Calculated properties

Task: estimate the r2SCAN+U result for Ag2PbNpBr8 in P-1.
Answer: E_VBM − E_VBM(opposite spin) 0.07 eV and conduction band edge splitting ΔE_c between spin channels 0.86 eV

Q: What does r2SCAN give for Na3PdCr2Se6 in C2/m?
A: The E_VBM − E_VBM(opposite spin) is 0.52 eV and the conduction band edge splitting ΔE_c between spin channels is 0.01 eV.

Q: What does r2SCAN+U give for K3PuV2O8 in C2/m?
A: The E_VBM − E_VBM(opposite spin) is 2.60 eV and the conduction band edge splitting ΔE_c between spin channels is 0.21 eV.

Task: estimate the r2SCAN+U result for RbTl₂UI₆ in #146.
Answer: E_VBM − E_VBM(opposite spin) 1.07 eV and conduction band edge splitting ΔE_c between spin channels 0.38 eV

Q: What does r2SCAN+U+rVV10 give for CsMnRhCl₆ in #149?
A: The E_VBM − E_VBM(opposite spin) is 0.17 eV and the conduction band edge splitting ΔE_c between spin channels is 0.00 eV.

Task: estimate the r2SCAN result for GeNb3(PO4)6 in R3.
Answer: E_VBM − E_VBM(opposite spin) 3.56 eV and conduction band edge splitting ΔE_c between spin channels 0.20 eV

Task: estimate the r2SCAN+U result for V₉O₁₇ in #1.
Answer: E_VBM − E_VBM(opposite spin) 1.78 eV and conduction band edge splitting ΔE_c between spin channels 1.11 eV

Q: What does r2SCAN+rVV10 give for Eu3SnI8 in R-3m?
A: The E_VBM − E_VBM(opposite spin) is 1.97 eV and the conduction band edge splitting ΔE_c between spin channels is 0.00 eV.

Task: estimate the r2SCAN result for NaPbPdF₆ in #102.
Answer: E_VBM − E_VBM(opposite spin) 0.64 eV and conduction band edge splitting ΔE_c between spin channels 0.57 eV

Task: estimate the r2SCAN result for A-site-ordered perovskite SrCu₃Sn₄O₁₂.
Answer: E_VBM − E_VBM(opposite spin) 0.46 eV and conduction band edge splitting ΔE_c between spin channels 0.06 eV

Task: estimate the r2SCAN+U+rVV10 result for Mn3Sn5Br16 in Cm.
Answer: E_VBM − E_VBM(opposite spin) 0.00 eV and conduction band edge splitting ΔE_c between spin channels 0.04 eV

Task: estimate the r2SCAN+U result for Mn2Fe3Nb(PO4)6 in R3.
Answer: E_VBM − E_VBM(opposite spin) 0.33 eV and conduction band edge splitting ΔE_c between spin channels 0.18 eV